formula & symmetry & system & method & result \\
\hline
BeMgGe$_{2}$As$_{4}$ & I$\bar{4}$ & - & rSCAN & mean atomic volume 22.2 Å^3/atom \\
AlInPt$_{4}$Sc$_{2}$ & P$\bar{3}$m1 & - & r2SCAN & calculated E$_{g}$ 0.00 eV \\
BaTm2CoO5 & Pnma & - & r2SCAN+U & electron density-of-states effective mass 5.4 mₑ; 300 K effective density of conduction-band states N$_{C}$ 3.2e+20 cm⁻³; energy offset of the next same-spin conduction band 0.00 eV; hole effective mass m$_{h}$* 42 mₑ; valence-band density-of-states effective mass 20 mₑ; effective density of states in the valence band at 300 K 2.2e+21 cm⁻³ \\
TaAgO$_{3}$ & P4/mbm & n-type carriers & HSE06+SOC & S at carrier concentration 1e+18 cm⁻³ and T = 300 K -562 uV/K; S at carrier concentration 1e+19 cm⁻³ and T = 300 K -366 uV/K; S at carrier concentration 1e+20 cm⁻³ and T = 300 K -185 uV/K; S at carrier concentration 1e+21 cm⁻³ and T = 300 K -54 uV/K \\
SiAsSe3 & R-3 & at 300 K & r2SCAN+rVV10 & lattice contribution to the thermal conductivity parallel to a 2.5 W m-1 K-1; κ$_{lat}$ (b axis) 2.5 W m-1 K-1; c-axis lattice thermal conductivity 0.39 W m-1 K-1 \\
Gd3Pd7P4 & C2/m & - & r2SCAN & bulk modulus 139 GPa \\
Zn$_{8}$Y$_{2}$Ba$_{2}$O$_{13}$ & Cm & - & r2SCAN & mean net atomic charge of Ba from Bader analysis 1.59 e; mean net atomic charge of Y from Bader analysis 2.22 e; mean net atomic charge of Zn from Bader analysis 1.24 e; mean net atomic charge of O from Bader analysis -1.35 e \\
Sn$_{5}$Au & Cmmm & - & r2SCAN & C$_{abs}$/V of a small sphere in water (400–700 nm) 5.5 μm²/μm³; C$_{abs}$/V of a small sphere in water (700–1350 nm) 1.4 μm²/μm³ \\